DFT results

CaPtSi [P213] | r²SCAN | absorption of a small sphere in water (400 to 700 nm): 17 μm²/μm³ | absorption of a small sphere in water (700 to 1350 nm): 5.5 μm²/μm³
ZnBeTe2 [I-42d] | r2SCAN+rVV10 | highest phonon frequency: 473 cm-1 | mean phonon frequency: 203 cm-1 | Debye temperature of the mean phonon frequency: 389 K | widest phonon gap: 208 cm-1 | zero point energy: 37.7 meV/atom | isochoric specific heat at 298 K: 0.272 J/(g K)
C14H19IN2 [P-1] | r2SCAN+rVV10 | field gradient Vzz (I): 3.41 ×10²¹ V/m² | field gradient's asymmetry (I): 0.60 | quadrupole coupling size (I): 56.7 MHz | highest NQR line (I): 16.0 MHz
BiIO2Zn [P21/m] | r2SCAN+rVV10 | hole density of states mass: 2.7 m_e | effective density of valence states at 300 K: 1.1e+20 per cm³ | distance to the next valence band: 0.05 eV
Ag2S2Sr [P-3m1], hole transport | r2SCAN+SOC | highest power factor over relaxation time (300 K): 18 ×10¹⁰ W/(m K² s) | highest power factor over relaxation time (600 K): 48 ×10¹⁰ W/(m K² s) | highest power factor over relaxation time (900 K): 74 ×10¹⁰ W/(m K² s)
monoclinic rubidium tantalate [C2/m], carbon substituting for oxygen, site 4i at 0.12 0 0.45 | r2SCAN with HSE06 band edges | transition level above valence band (+4/+3): 1.86 eV | transition level below conduction band (+4/+3): 3.28 eV
Br8Li2PaSr [P-1] | r2SCAN+rVV10 | electron density of states mass: 7.8 m_e | effective density of conduction states at 300 K: 5.4e+20 per cm³ | distance to the next conduction band of its spin: 0.05 eV | distance to the conduction bottom of the other spin: 0.46 eV | hole density of states mass: 20 m_e | effective density of valence states at 300 K: 2.2e+21 per cm³
InTaO4 [Pnc2] | r²SCAN | highest polar longitudinal frequency: 786 cm-1
Ba2In2O10SSi3 [Pca21] | r²SCAN | calculated least direct gap: 3.68 eV
BaCaTe2 [R3m] | GGA-PBEsol | lowest optical phonon at the zone centre (negative if imaginary): 77.12 cm⁻¹ | mean lattice thermal conductivity at 300 K: 3.100 W/(m K) | lattice thermal conductivity across the c axis at 300 K: 3.011 W/(m K) | lattice thermal conductivity along the c axis at 300 K: 3.279 W/(m K) | mean lattice thermal conductivity at 300 K with a single isotope of each element: 3.152 W/(m K)
Ba3In4O9 [R32] | DD-RSH-CAM | calculated smallest direct gap: 3.912 eV
MnRuSe2 [P-4m2] | r2SCAN+rVV10 | mean phonon frequency (Mn): 208 cm-1 | mean phonon frequency (Ru): 167 cm-1 | mean phonon frequency (Se): 156 cm-1
CuMn2(PO4)2 [P-1] | r2SCAN+U | rms displacement at 298 K (Cu, a): 0.073 Å | rms displacement at 298 K (Cu, b): 0.084 Å | rms displacement at 298 K (Cu, c): 0.098 Å | rms displacement at 298 K (Mn, a): 0.104 Å | rms displacement at 298 K (Mn, b): 0.089 Å | rms displacement at 298 K (Mn, c): 0.083 Å
Al16Rh7Sc6 [Fm-3m] | r²SCAN | highest mode slope: 4.7 cm-1/GPa | highest mode Gruneisen parameter: 1.68 | least Gruneisen parameter of modes from 50 cm-1: 0.9 | bulk modulus: 138 GPa
CCr2Ge2Sc2 [C2/m] | r²SCAN | quadrupole coupling size (Cr): 13.9 MHz | highest NQR line (Cr): 7.36 MHz | field gradient Vzz (Ge): 7.94 ×10²¹ V/m² | field gradient's asymmetry (Ge): 0.07 | quadrupole coupling size (Ge): 37.7 MHz | highest NQR line (Ge): 6.27 MHz
IrSn2Y6 [P-62m] | r²SCAN | states at the Fermi level: 0.76 per eV per atom